DFT results

When Mn2TeSe3 in Pm is calculated with r²SCAN + spin-orbit coupling, the anisotropy constant K is 3.16 MJ/m³, the magneto-crystalline anisotropy energy E_MCA is 1.3 meV per magnetic atom, the magnetocrystalline anisotropy field μ₀H_A is 15 T, the magnetic hardness parameter κ is 3.72, the theoretical maximum energy product is 57 kJ/m³ and the spin magnetisation is 0.54 T.

We ran r²SCAN + spin-orbit coupling on Hf₂ZrCo₃ in No. 65 and found that its anisotropy constant K is 0.21 MJ/m³, its magneto-crystalline anisotropy energy E_MCA is 0.042 meV per magnetic atom and its spin magnetisation is 0.34 T.

We ran r²SCAN + spin-orbit coupling on MgNb₂Co₂ in No. 127 and found that its anisotropy constant K is 0.79 MJ/m³.

We ran r²SCAN + spin-orbit coupling on Mg2HfNi9 in R-3m and found that its anisotropy constant K is -0.29 MJ/m³, its magneto-crystalline anisotropy energy E_MCA is -0.031 meV per magnetic atom and its spin magnetisation is 0.22 T.